Calculated properties

crystal	space group	theory	remark	result
Ni2O3	C2/m, No. 12	r2SCAN+U	-	cell volume V 809.6 Å³; number of atoms in the cell 80
rocksalt GeS	-	PBEsol	-	cell volume V 151.5 Å³; number of atoms in the cell 8
AuLaSO2	P21, No. 4	PBEsol	-	cell volume V 198.8 Å³; number of atoms in the cell 10
TiZrGeSi3	C2, No. 5	PBEsol	-	cell volume V 185.5 Å³; number of formula units Z 2
Ge2Sn4S3Se3	P2/m, No. 10	PBEsol	-	cell volume V 280.9 Å³; number of atoms in the cell 12
Mn2SSe	I41/amd	r2SCAN	not the ground state	cell volume V (16 atoms) 306.4 Å³
TaVI6	P-31m	r2SCAN	-	cell volume V 311.4 Å³; number of formula units Z 1
BiGdBa2O6	Fm-3m, No. 225	PBE+U	-	cell volume V 673.2 Å³; number of formula units Z 4